DFT results

| compound | symmetry | system | theory | remark | result |
|---|---|---|---|---|---|
| Sr5Te4S | I4/mmm, No. 139 | positive charge carriers (holes) | r²SCAN + spin-orbit coupling | - | thermoelectric power at 300 K and a carrier density of 1e+18 cm⁻³ 417 uV/K; thermoelectric power at 300 K and a carrier density of 1e+19 cm⁻³ 226 uV/K; thermoelectric power at 300 K and a carrier density of 1e+20 cm⁻³ 83 uV/K; thermoelectric power at 300 K and a carrier density of 1e+21 cm⁻³ 29 uV/K |
| Al2AsP | P-4m2, No. 115 | conduction electrons | r²SCAN + spin-orbit coupling | - | thermoelectric power at 300 K and a carrier density of 1e+18 cm⁻³ -345 uV/K; thermoelectric power at 300 K and a carrier density of 1e+19 cm⁻³ -162 uV/K; thermoelectric power at 300 K and a carrier density of 1e+20 cm⁻³ -56 uV/K |
| 1T-HfS2 | P-3m1 | holes | HSE06 + spin-orbit coupling | - | thermoelectric power at 300 K and a carrier density of 1e+18 cm⁻³ 576 uV/K; thermoelectric power at 300 K and a carrier density of 1e+19 cm⁻³ 378 uV/K; thermoelectric power at 300 K and a carrier density of 1e+20 cm⁻³ 182 uV/K; thermoelectric power at 300 K and a carrier density of 1e+21 cm⁻³ 47 uV/K |
| BaB6 | Pm-3m | electrons | HSE06 + spin-orbit coupling | - | thermoelectric power at 300 K and a carrier density of 1e+18 cm⁻³ -418 uV/K; thermoelectric power at 300 K and a carrier density of 1e+19 cm⁻³ -226 uV/K; thermoelectric power at 300 K and a carrier density of 1e+20 cm⁻³ -75 uV/K |
| MgSeO3·2H2O | P21/c, No. 14 | positive charge carriers (holes) | HSE06 + spin-orbit coupling | The holes are so heavy that they may hop rather than move in bands, which the calculation assumes | thermoelectric power at 300 K and a carrier density of 1e+18 cm⁻³ 698 uV/K; thermoelectric power at 300 K and a carrier density of 1e+19 cm⁻³ 500 uV/K; thermoelectric power at 300 K and a carrier density of 1e+20 cm⁻³ 305 uV/K; thermoelectric power at 300 K and a carrier density of 1e+21 cm⁻³ 132 uV/K |
| Hf2ZrNiPd3As4 | Pm | holes | r²SCAN + spin-orbit coupling | The undoped crystal's own electrons and holes change the coefficient by 10 μV/K or more up to 10²⁰ per cm³ at 300 K, up to 10²¹ at 600 K and up to 10²¹ at 900 K, and the second set's often at heavier doping and lower temperature too. Those values, of which some even have their sign reversed, hang on the overlap, and on giving electrons and holes the same relaxation time. r2SCAN can close a real gap. HSE06 gives these bands no gap | thermoelectric power at 300 K and a carrier density of 1e+18 cm⁻³ -5 uV/K; thermoelectric power at 300 K and a carrier density of 1e+19 cm⁻³ -4 uV/K; thermoelectric power at 300 K and a carrier density of 1e+20 cm⁻³ 1 uV/K; thermoelectric power at 300 K and a carrier density of 1e+21 cm⁻³ 30 uV/K |
| calcium nitride chloride | R-3m, No. 166 | positive charge carriers (holes) | HSE06 + spin-orbit coupling | The holes are so heavy that they may hop rather than move in bands, which the calculation assumes | thermoelectric power at 300 K and a carrier density of 1e+18 cm⁻³ 864 uV/K; thermoelectric power at 300 K and a carrier density of 1e+19 cm⁻³ 666 uV/K; thermoelectric power at 300 K and a carrier density of 1e+20 cm⁻³ 468 uV/K; thermoelectric power at 300 K and a carrier density of 1e+21 cm⁻³ 268 uV/K |
| MgHfNi2Bi2 | I-42d, No. 122 | positive charge carriers (holes) | HSE06 + spin-orbit coupling | - | thermoelectric power at 300 K and a carrier density of 1e+18 cm⁻³ 330 uV/K; thermoelectric power at 300 K and a carrier density of 1e+19 cm⁻³ 159 uV/K; thermoelectric power at 300 K and a carrier density of 1e+20 cm⁻³ 55 uV/K |
| Ba3Sn2O7 | I4/mmm | electrons | HSE06 + spin-orbit coupling | - | thermoelectric power at 300 K and a carrier density of 1e+18 cm⁻³ -368 uV/K; thermoelectric power at 300 K and a carrier density of 1e+19 cm⁻³ -182 uV/K; thermoelectric power at 300 K and a carrier density of 1e+20 cm⁻³ -56 uV/K |
| TlSmSe2 | R-3m, No. 166 | conduction electrons | r²SCAN + spin-orbit coupling | - | thermoelectric power at 300 K and a carrier density of 1e+18 cm⁻³ -630 uV/K; thermoelectric power at 300 K and a carrier density of 1e+19 cm⁻³ -432 uV/K; thermoelectric power at 300 K and a carrier density of 1e+20 cm⁻³ -239 uV/K; thermoelectric power at 300 K and a carrier density of 1e+21 cm⁻³ -74 uV/K |
| potassium chloropalladite | P4/mmm, No. 123 | conduction electrons | HSE06 + spin-orbit coupling | - | thermoelectric power at 300 K and a carrier density of 1e+18 cm⁻³ -546 uV/K; thermoelectric power at 300 K and a carrier density of 1e+19 cm⁻³ -349 uV/K; thermoelectric power at 300 K and a carrier density of 1e+20 cm⁻³ -168 uV/K; thermoelectric power at 300 K and a carrier density of 1e+21 cm⁻³ -50 uV/K |
| silver thioaluminate | R-3m, No. 166 | conduction electrons | r²SCAN + spin-orbit coupling | - | thermoelectric power at 300 K and a carrier density of 1e+18 cm⁻³ -520 uV/K; thermoelectric power at 300 K and a carrier density of 1e+19 cm⁻³ -323 uV/K; thermoelectric power at 300 K and a carrier density of 1e+20 cm⁻³ -144 uV/K; thermoelectric power at 300 K and a carrier density of 1e+21 cm⁻³ -37 uV/K |